Computed values

[PBEsol] YSbO₄ (space group No. 13): density = 6.10 g/cm^3
[r2SCAN+rVV10] KH₂F₆B (space group No. 15): density = 2.20 g/cm^3, cohesive energy = 4.34 eV per atom
[r2SCAN+rVV10] PbCs₂O₂ (space group No. 2): density = 6.07 g/cm^3, energy relative to the most stable decomposition products = -15 meV/atom, cohesive energy = 3.50 eV per atom
[PBE] Ti₂Sc₃GeSi₂ (space group No. 63): density = 4.16 g/cm^3, energy relative to the most stable decomposition products = 28 meV/atom, cohesive energy = 5.24 eV per atom, electronic DOS g(EF) = 0.95 per eV per atom